DFT results

| formula | symmetry | theory | wavelength of the reflectance dip [nm] | reflectance at the dip minimum [%] |
|---|---|---|---|---|
| Sc₃RuRh₂Si₃ | #38 | r2SCAN meta-GGA | 500 | 43 |